NaH<sub>2</sub>AsO<sub>4</sub>·H<sub>2</sub>O (P2<sub>1</sub>/m, #11)
functional: r²SCAN+rVV10
CBM effective mass: 0.56 mₑ

MgGeAs<sub>2</sub> (magnesium germanium arsenide) (I-42d, #122), biaxially strained by -1.2% in the (100) plane
functional: HSE06 hybrid DFT
CBM effective mass: 0.11 mₑ

orthorhombic PZO, biaxially strained by +3% in the (001) plane
functional: r2SCAN meta-GGA
CBM effective mass: 0.39 mₑ

ordered Rb<sub>0.5</sub>Na<sub>0.5</sub>Br (R-3m, #166)
functional: DFT-LDA
CBM effective mass: 0.31 mₑ

Sr4CrRuO8 (Cmmm, No. 65)
functional: r²SCAN+U
CBM effective mass: 2.50 mₑ

RbAlPH (P63mc)
functional: DFT-LDA
CBM effective mass: 0.43 mₑ

Rb<sub>2</sub>Pb<sub>2</sub>AsBi (P3m1, #156)
functional: r2SCAN meta-GGA
CBM effective mass: 0.29 mₑ

CsIBr<sub>2</sub> (cesium dibromoiodide) (R-3m, #166)
functional: PBEsol+D4
CBM effective mass: 0.65 mₑ

Na<sub>3</sub>TlCl<sub>6</sub> (sodium thallium chloride) (C2, #5)
functional: r²SCAN+rVV10
CBM effective mass: 1.30 mₑ

MgMnSnO<sub>4</sub> (magnesium manganese tin oxide) (Imma, #74)
functional: r²SCAN+U
CBM effective mass: 0.33 mₑ

Na3Li3Mn2(CO3)2(PO4)2 (P1, No. 1)
functional: r²SCAN+U
CBM effective mass: 0.63 mₑ

Ca<sub>4</sub>SnPbTe<sub>6</sub> (calcium tin lead telluride) (C2/m, #12)
functional: r2SCAN meta-GGA
remark: doubtful
CBM effective mass: 0.15 mₑ